## LiSn (Imma)
r²SCAN results
ρ: 5.04 g/cc
cohesive energy: 2.73 eV per atom
DOS(EF): 0.271 per eV per atom

## BaGeF4 (P4/nmm)
r²SCAN results
ρ: 4.95 g/cc
energy relative to competing phases: 84 meV atom⁻¹
cohesive energy: 4.78 eV per atom

## LiOH·2H2O (Ama2)
r2SCAN+rVV10 results
ρ: 1.44 g/cc
energy relative to competing phases: 16 meV atom⁻¹
cohesive energy: 3.69 eV per atom

## YPt3B (P4mm)
r²SCAN results
ρ: 14.38 g/cc
cohesive energy: 6.48 eV per atom
DOS(EF): 0.16 per eV per atom

## LiSc2Ir (P4/mmm)
r²SCAN results
ρ: 6.90 g/cc
cohesive energy: 4.75 eV per atom
DOS(EF): 0.636 per eV per atom

## AlPO4 (Cc)
GGA-PBE results
ρ: 2.08 g/cc
energy relative to competing phases: -97 meV atom⁻¹
cohesive energy: 5.86 eV per atom
experimental value: AlPO4 (berlinite, P3121): density = 2.64 g/cm³

## CaPbCdCl6 (P-6)
r2SCAN+rVV10 results
ρ: 4.73 g/cc
energy relative to competing phases: 86 meV atom⁻¹
cohesive energy: 3.43 eV per atom

## SrFe2O4 (I-4)
r2SCAN+U results
ρ: 3.92 g/cc
energy relative to competing phases: 79 meV atom⁻¹